Calculated properties

Compound, Space group, Theory, Result
HgTe3Zn2, I-4m2, HSE, cell volume 371.7 Å³; number of formula units Z 2
ZrNb3, Cmcm, r²SCAN, volume of the unit cell (Z = 4) 307.4 Å³